Simulation summary

crystal & symmetry & functional & remark & result \\
\hline
Ag2CdSnTe4 (silver cadmium tin telluride) & #121 & PET-OMAD-S+D3(BJ) (machine-learned potential) & - & cell volume (Z = 2) 507.2 Å³; volume per atom 31.70 Å³ \\
CsNiTe3 (cesium nickel telluride) & #194 & r2SCAN+rVV10 & - & unit cell volume (10 atoms) 340.0 Å³ \\
TaWC & P3m1 & r2SCAN meta-GGA & - & volume of the unit cell 39.27 Å³; number of formula units Z 1 \\
Ga4BP5 & R3m & MS1 & - & unit-cell volume (hexagonal axes) 557.1 Å³; number of formula units Z 3 \\
wurtzite GaAs & - & DFT-LDA & - & unit cell volume 88.29 Å³; number of atoms in the cell 4; volume per atom 22.07 Å³ \\
MnP-type PdGe & - & GGA-PBEsol & - & unit-cell volume 126.6 Å³; number of atoms in the cell 8; volume per atom 15.82 Å³ \\
Pd6HfGe4 (palladium hafnium germanide) & #187 & HISS & - & cell volume 172.0 Å³; number of atoms in the cell 11 \\
TiNb4C4 (titanium niobium carbide) & #5 & r2SCAN meta-GGA & - & unit cell volume (36 atoms) 439.6 Å³ \\
3R-MoSSe & R3m & GFN1-xTB (tight binding) & doubtful: it relaxed to a cell whose proportions differ from the given one's by over 8% & volume of the unit cell (hexagonal axes) 169.4 Å³; number of formula units Z 3 \\
BaMgAu2In2 & P-3m1 & GGA-PBEsol & - & unit cell volume (Z = 1) 151.2 Å³ \\
MnCo3H4 (manganese cobalt hydride) & #221 & r2SCAN meta-GGA & - & unit cell volume (8 atoms) 51.92 Å³ \\
VSeO5 & #62 & SevenNet-l3i5 (machine-learned potential) & - & unit cell volume 413.3 Å³; number of atoms in the cell 28 \\
TiWTaC3 (titanium tungsten tantalum carbide) & #44 & GGA-PBEsol & - & cell volume V (Z = 2) 123.9 Å³ \\
Cs2Pd3SnSe6 (cesium palladium tin selenide) & #166 & r2SCAN+rVV10 & - & cell volume (hexagonal axes, Z = 3) 1015 Å³ \\
CaAu4In2Sn & R-3m & PET-OMat-S (machine-learned potential) & - & unit cell volume (hexagonal axes) 531.7 Å³; number of atoms in the cell 24; volume per atom 22.15 Å³ \\
Mg2ScTiIr2Zn2 & #115 & rev-vdW-DF2 & - & conventional cell volume 126.8 Å³; number of formula units Z 1; volume per atom 15.85 Å³ \\
LiCuTe & F-43m & r2SCAN+rVV10 & - & volume of the conventional unit cell (Z = 4) 222.8 Å³ \\
intermetallic TaCu5 & #189 & HSE06 hybrid DFT & - & unit cell volume 77.61 Å³; number of atoms in the cell 6 \\
Ni2Sc2Te5 (nickel scandium telluride) & #11 & r2SCAN+rVV10 & - & cell volume V (Z = 8) 1860 Å³ \\
NpAsTe & #129 & MACE-MPA-0 (machine-learned potential) & - & unit cell volume (6 atoms) 151.5 Å³ \\
CeP2O6F2 & #164 & r2SCAN+rVV10 & - & conventional cell volume (11 atoms) 151.1 Å³ \\
CsRbCu2Se2 (cesium rubidium copper selenide) & #11 & r2SCAN+rVV10 & - & volume of the conventional unit cell 402.8 Å³; number of atoms in the cell 12 \\
AgHgVF6 (silver mercury vanadium fluoride) & #163 & PBE+U & - & cell volume (Z = 2) 274.3 Å³ \\
KInS2 & R-3m & GGA-PBEsol & - & volume of the unit cell (hexagonal axes, Z = 3) 282.1 Å³ \\
TiAuIn2 & P4/mmm & SevenNet-0 (machine-learned potential) & - & unit cell volume (Z = 1) 79.50 Å³ \\
Y2Ir3CuP4 (yttrium iridium copper phosphide) & #115 & r2SCAN meta-GGA & - & conventional cell volume (10 atoms) 160.8 Å³; volume per atom 16.08 Å³ \\
MgIn & P4/mmm & HSE06 hybrid DFT & - & unit cell volume 46.14 Å³; number of formula units Z 1 \\
HfFeSe (hafnium iron selenide) & #216 & GGA-PBEsol & - & unit-cell volume (Z = 4) 188.9 Å³ \\
Zr6GeBiN2 & #59 & GGA-PBEsol & - & conventional cell volume 349.8 Å³; number of atoms in the cell 20 \\
intermetallic LaAgIn5 & #123 & r2SCAN meta-GGA & - & volume of the unit cell 180.9 Å³; number of formula units Z 1 \\
K6Au2IBr3 & C2 & HSE06 hybrid DFT & - & volume of the conventional unit cell (24 atoms) 949.0 Å³ \\
Y2PtGe6 (yttrium platinum germanide) & #64 & r2SCAN meta-GGA & - & unit cell volume 1428 Å³; number of formula units Z 8 \\